## CaPt2AlSn (space group P4/nmm)
r2SCAN results
remark: metallic, and in good metals electrons carry most of the heat
B/G: 5.49
longitudinal wave velocity: 3.62 km s⁻¹
transverse elastic wave velocity v<sub>t</sub>: 1.39 km s⁻¹
average sound velocity: 1.57 km s⁻¹
θ<sub>D</sub>: 172 K
κ<sub>min</sub>: 0.48 W m-1 K-1